Simulation summary

Calculations on carbon incorporated on the oxygen sublattice in beta-La<sub>2</sub>WO<sub>6</sub> (Wyckoff 4a (0.17, 0.3, 0.25), at the chemical potential limit that most favors the defect) with r2SCAN with HSE06 band edges (remark: further charges may be stable) yield a formation energy at the VBM for charge state +4 of -8.07 eV, a formation energy at the VBM for charge state +3 of -4.93 eV, a formation energy at the VBM for charge state +2 of -2.10 eV, a formation energy at the VBM for charge state +1 of 1.14 eV, a formation energy at the VBM for charge state 0 of 4.54 eV and a formation energy at the VBM for charge state -1 of 7.26 eV. With r2SCAN with HSE06 band edges, we obtain for hydrogen in an interstitial position in monoclinic Sr<sub>2</sub>CaWO<sub>6</sub> (at the chemical potential limit most favorable to the defect) (remark: further charges may be stable) a formation energy at the VBM for charge state +1 of -2.04 eV, a formation energy at the VBM for charge state 0 of 1.76 eV and a formation energy at the VBM for charge state -1 of 6.62 eV. Calculations on a sodium-site vacancy in NaBS<sub>2</sub> (space group R-3c) (at the chemical potential limit most favorable to the defect) with r2SCAN with HSE06 band edges (remark: further charges may be stable) yield a formation energy at the VBM for charge state 0 of 1.14 eV and a formation energy at the VBM for charge state -1 of 1.84 eV. Calculations on chromium incorporated on the zinc sublattice in ordered Cd<sub>0.5</sub>Zn<sub>0.5</sub>Te (space group R3m) (at the chemical potential limit most favorable to the defect) with r2SCAN+rVV10 with HSE06 band edges (remark: further charges may be stable) yield a formation energy at the VBM for charge state +2 of 1.08 eV, a formation energy at the VBM for charge state +1 of 0.47 eV, a formation energy at the VBM for charge state 0 of 0.71 eV and a formation energy at the VBM for charge state -1 of 1.89 eV. With r2SCAN with HSE06 band edges, we obtain for Cu vacancy in CuSCN (space group P63mc) (in equilibrium with the phases into which the crystal would decompose) (remark: further charges may be stable) a formation energy at the VBM for charge state -1 of 0.80 eV. With r2SCAN+rVV10 with HSE06 band edges, we obtain for sulfur incorporated on the oxygen sublattice in SnHPO<sub>4</sub> (space group P2<sub>1</sub>/c) (4e (0.49, 0.08, 0.77), μ<sub>i</sub> from equilibrium with the host's decomposition phases) a formation energy at the VBM for charge state +2 of -1.32 eV, a formation energy at the VBM for charge state +1 of -0.42 eV and a formation energy at the VBM for charge state 0 of 0.98 eV. With r2SCAN with HSE06 band edges, we obtain for an oxygen-site vacancy in LiZn(CO<sub>3</sub>)(OH) (space group Pmn2<sub>1</sub>) (Wyckoff 2a (0, 0.53, 0.94), at the chemical potential limit that most favors the defect) (remark: further charges may be stable) a formation energy at the VBM for charge state +2 of -1.67 eV, a formation energy at the VBM for charge state +1 of 0.96 eV and a formation energy at the VBM for charge state 0 of 1.96 eV. With r2SCAN with HSE06 band edges, we obtain for C on O's site in CdGaON (space group Pca21) (in equilibrium with the phases into which the crystal would decompose) (remark: further charges may be stable) a formation energy at the VBM for charge state +2 of 1.58 eV, a formation energy at the VBM for charge state 0 of 4.71 eV, a formation energy at the VBM for charge state -1 of 6.19 eV and a formation energy at the VBM for charge state -2 of 8.30 eV. Calculations on an indium interstitial in ScInS<sub>2</sub> (space group R-3m) (at the chemical potential limit most favorable to the defect) with r2SCAN with HSE06 band edges yield a formation energy at the VBM for charge state +1 of 0.35 eV, a formation energy at the VBM for charge state 0 of 1.10 eV and a formation energy at the VBM for charge state -1 of 1.56 eV. With r2SCAN with HSE06 band edges, we obtain for Si on N's site in Ba5Si2N6 (space group P212121) (site 4a at 0.14 0.56 0.56, in equilibrium with the phases into which the crystal would decompose) (remark: further charges may be stable) a formation energy at the VBM for charge state +2 of 3.62 eV, a formation energy at the VBM for charge state +1 of 4.73 eV, a formation energy at the VBM for charge state 0 of 6.28 eV and a formation energy at the VBM for charge state -1 of 7.77 eV. With r2SCAN+rVV10 with HSE06 band edges, we obtain for Mg vacancy in BaMg5Bi4 (space group P-3m1) (site 1b at 0 0 0.5, in the growth that favours it most) a formation energy at the VBM for charge state 0 of 1.23 eV, a formation energy at the VBM for charge state -1 of 1.23 eV and a formation energy at the VBM for charge state -2 of 1.26 eV. Calculations on interstitial P in hexagonal La2O3 (space group P-3m1) (in the growth that favours it most) with r2SCAN with HSE06 band edges yield a formation energy at the VBM for charge state +5 of -9.60 eV, a formation energy at the VBM for charge state +4 of -6.74 eV, a formation energy at the VBM for charge state +3 of -5.41 eV, a formation energy at the VBM for charge state +1 of 1.79 eV, a formation energy at the VBM for charge state 0 of 4.79 eV and a formation energy at the VBM for charge state -1 of 7.28 eV.